Computed values

r2SCAN meta-GGA gives Zr2Ta4Mo2SiGe3 in C2 a volume of the unit cell (24 atoms) of 406.4 Å³. PBE+D3 gives tetragonal AlGaP₂ in P4̄m2 a conventional cell volume of 83.06 Å³, a number of formula units Z of 1 and a volume per atom of 20.76 Å³. GGA-PBEsol predicts that orthorhombic MnCa₂O₄ in Pbam has a volume of the unit cell of 161.0 Å³ and a number of formula units Z of 2. MACE-MPA-0+D3(BJ) (machine-learned potential) predicts that Sb2SiO5 in Cmc21 has a unit cell volume (32 atoms) of 437.4 Å³. r2SCAN meta-GGA gives monoclinic Bi₄Al₂Ba₃ in C2/m a volume of the unit cell of 665.6 Å³ and a number of atoms in the cell of 18. r2SCAN meta-GGA gives cubic AlRhRuTi in F4̄3m a unit cell volume (Z = 4) of 221.8 Å³. GGA-PBEsol gives orthorhombic PdMg₂O₄ in Cmmm a volume of the conventional unit cell of 151.9 Å³ and a number of atoms in the cell of 14. BEEF-vdW gives ScSbS3 in P21/m a cell volume (10 atoms) of 249.5 Å³ and a volume per atom of 24.95 Å³. Stillinger-Weber (force field) predicts that orthorhombic Cd₃SeS₂ in Cmc2₁ has a cell volume (Z = 4) of 618.0 Å³ and a volume per atom of 25.75 Å³. GGA-PBEsol gives beta-CdP₂ in P4₃2₁2 a cell volume of 547.2 Å³ and a number of formula units Z of 8. r2SCAN+rVV10 gives triclinic Li₂HPO₄·2H₂O in P1 a unit-cell volume (Z = 1) of 113.0 Å³. r2SCAN+U predicts that rhombohedral MoInCu₂O₄ in R3̄m has a volume of the conventional unit cell (hexagonal axes) of 321.1 Å³ and a number of atoms in the cell of 24. r2SCAN meta-GGA predicts that hexagonal Ga₃Sc₁₀Ge₃ in P6̄2m has a cell volume V of 329.3 Å³ and a number of formula units Z of 1. SevenNet-0 (machine-learned potential) predicts that tetragonal Mg₄CsAs₃ in P4/mmm has a cell volume (Z = 1) of 220.6 Å³. PET-OMAD-S (machine-learned potential) predicts that rhombohedral Sr₂NCl in R3̄m has a cell volume V (hexagonal axes) of 268.1 Å³, a number of atoms in the cell of 12 and a volume per atom of 22.34 Å³. HSE03+SOC gives tetragonal AuK₅O₂Se in P4/mmm a unit cell volume (Z = 1) of 257.4 Å³ and a volume per atom of 28.60 Å³. MACE-MPA-0 (machine-learned potential) predicts that tetragonal TaSbSe₅ in I4mm has a cell volume V of 663.0 Å³ and a number of atoms in the cell of 14. PBE+D3(BJ) gives monoclinic Mo₃NbTe₈ in Pm a volume of the conventional unit cell (12 atoms) of 292.7 Å³. r2SCAN meta-GGA predicts that cubic Ir₃Hf in Pm3̄m has a cell volume V (4 atoms) of 61.25 Å³. rMS-RPBEl predicts that orthorhombic FeMnNb in Imma has a unit cell volume (Z = 4) of 151.8 Å³ and a volume per atom of 12.65 Å³. r2SCAN+D4 gives hexagonal Cd₃SeTe₂ in P6₃mc a unit-cell volume (12 atoms) of 393.2 Å³. r2SCAN meta-GGA gives tetragonal Ni₂Mn₄GeSi in P4̄m2 a volume of the unit cell of 99.92 Å³, a number of atoms in the cell of 8 and a volume per atom of 12.49 Å³. r2SCAN meta-GGA gives orthorhombic NiFeB₂ in Pmn2₁ a unit-cell volume (8 atoms) of 61.76 Å³. r2SCAN+rVV10 predicts that KCaI3 in R-3 has a unit cell volume (hexagonal axes) of 1314 Å³, a number of formula units Z of 6 and a volume per atom of 43.80 Å³. GGA-PBEsol predicts that BeAl2Te4 in I-4 has a volume of the conventional unit cell (14 atoms) of 393.9 Å³ and a volume per atom of 28.14 Å³. r2SCAN+rVV10 predicts that tetragonal Li₂NaAsSe₄ in I4̄2m has a unit-cell volume of 380.2 Å³ and a number of formula units Z of 2. r2SCAN+rVV10 gives Mn3Sn in Pm-3n (remark: not the ground state) a unit cell volume of 133.0 Å³ and a number of formula units Z of 2. GGA-PBE predicts that monoclinic ZrAg₂BaO₄ in C2/m has a unit cell volume (16 atoms) of 302.4 Å³. PET-MAD-S 1.6 (machine-learned potential) gives K3F2Cl in P-3m1 a cell volume of 134.1 Å³ and a number of atoms in the cell of 6. r2SCAN+SOC gives monoclinic V₃Si₅Ge in C2 a unit cell volume (Z = 2) of 230.5 Å³ and a volume per atom of 12.80 Å³. DFT-LDA gives monoclinic wolframite-type WCuO₄ (remark: not the ground state; doubtful) a unit cell volume (Z = 2) of 123.5 Å³ and a volume per atom of 10.29 Å³. r2SCAN meta-GGA gives α-GaLiO₂ a unit cell volume (hexagonal axes, Z = 3) of 105.5 Å³ and a volume per atom of 8.791 Å³.